Computed values

Within r²SCAN, CaAu10In (Pmmm, No. 47) is found to have a main component V_zz of the EFG tensor at Ca of 2.08 ×10²¹ V/m², an asymmetry parameter of the electric field gradient at Ca of 0.42, a magnitude of C_Q(Ca) of 2.06 MHz, a highest Ca NQR frequency of 0.433 MHz, a main component V_zz of the EFG tensor at In of 14.0 ×10²¹ V/m² and an asymmetry parameter of the electric field gradient at In of 0.31.

Sc6Ru5Cu (Immm, No. 71) was studied in r²SCAN, where its main component V_zz of the EFG tensor at Cu equals 1.06 ×10²¹ V/m², its asymmetry parameter of the electric field gradient at Cu equals 0.13, its magnitude of C_Q(Cu) equals 5.64 MHz and its highest Cu NQR frequency equals 2.83 MHz.

Within r²SCAN, La3PtCu2In3 (P-62m) is found to have a main component V_zz of the EFG tensor at La of 8.85 ×10²¹ V/m², a magnitude of C_Q(La) of 44.1 MHz, a highest La NQR frequency of 9.42 MHz, a main component V_zz of the EFG tensor at Cu of 6.97 ×10²¹ V/m² and an asymmetry parameter of the electric field gradient at Cu of 0.00.

CrPdPt6 (P4/mmm, No. 123) was studied in r²SCAN, where its main component V_zz of the EFG tensor at Cr equals 1.97 ×10²¹ V/m², its asymmetry parameter of the electric field gradient at Cr equals 0.00, its magnitude of C_Q(Cr) equals 7.13 MHz, its highest Cr NQR frequency equals 3.57 MHz, its main component V_zz of the EFG tensor at Pd equals -2.49 ×10²¹ V/m² and its asymmetry parameter of the electric field gradient at Pd equals 0.00.

Within r²SCAN, Ba2AgAu3Al4 (P-4m2, No. 115) is found to have a main component V_zz of the EFG tensor at Ba of 3.20 ×10²¹ V/m², an asymmetry parameter of the electric field gradient at Ba of 0.31, a magnitude of C_Q(Ba) of 18.3 MHz, a highest Ba NQR frequency of 9.28 MHz, a main component V_zz of the EFG tensor at Ag of 5.72 ×10²¹ V/m² and an asymmetry parameter of the electric field gradient at Ag of 0.00.

Cs2AgAcI6 (P-3m1, No. 164) was studied in r2SCAN+rVV10, where its main component V_zz of the EFG tensor at Cs equals 0.63 ×10²¹ V/m², its asymmetry parameter of the electric field gradient at Cs equals 0.00, its magnitude of C_Q(Cs) equals 0.052 MHz, its highest Cs NQR frequency equals 0.011 MHz, its main component V_zz of the EFG tensor at Ag equals 3.01 ×10²¹ V/m² and its asymmetry parameter of the electric field gradient at Ag equals 0.00.

Cs2Fe(CO3)2 (C2/m, No. 12) was studied in r2SCAN+U, where its main component V_zz of the EFG tensor at C equals 2.79 ×10²¹ V/m² and its asymmetry parameter of the electric field gradient at C equals 0.10.

CsOsCl6 (R-3m, No. 166) was studied in r2SCAN+rVV10, where its main component V_zz of the EFG tensor at Cs equals -2.74 ×10²¹ V/m², its asymmetry parameter of the electric field gradient at Cs equals 0.00, its magnitude of C_Q(Cs) equals 0.227 MHz, its highest Cs NQR frequency equals 0.049 MHz, its main component V_zz of the EFG tensor at Cl equals 19.1 ×10²¹ V/m² and its asymmetry parameter of the electric field gradient at Cl equals 0.07.

K3Ce3HfSe8 (R-3m, No. 166) was studied in r2SCAN+rVV10, where its main component V_zz of the EFG tensor at K equals -1.38 ×10²¹ V/m², its asymmetry parameter of the electric field gradient at K equals 0.10, its magnitude of C_Q(K) equals 2.01 MHz, its highest K NQR frequency equals 1.01 MHz, its main component V_zz of the EFG tensor at Hf equals 0.62 ×10²¹ V/m² and its asymmetry parameter of the electric field gradient at Hf equals 0.00.

C16H14CuN8 (P21/c, No. 14) was studied in r2SCAN+rVV10, where its main component V_zz of the EFG tensor at Cu equals -4.42 ×10²¹ V/m², its asymmetry parameter of the electric field gradient at Cu equals 0.82, its magnitude of C_Q(Cu) equals 23.5 MHz and its highest Cu NQR frequency equals 13.0 MHz.

CoTi3Se6 (R-3) was studied in r²SCAN, where its main component V_zz of the EFG tensor at Co equals 1.70 ×10²¹ V/m², its asymmetry parameter of the electric field gradient at Co equals 0.17, its magnitude of C_Q(Co) equals 17.3 MHz, its highest Co NQR frequency equals 3.70 MHz, its main component V_zz of the EFG tensor at Se equals 5.62 ×10²¹ V/m² and its asymmetry parameter of the electric field gradient at Se equals 0.05.

Ti2Pd9Te (P4/mmm, No. 123) was studied in r²SCAN, where its main component V_zz of the EFG tensor at Ti equals -0.06 ×10²¹ V/m², its asymmetry parameter of the electric field gradient at Ti equals 0.00, its magnitude of C_Q(Ti) equals 0.359 MHz and its highest Ti NQR frequency equals 0.077 MHz.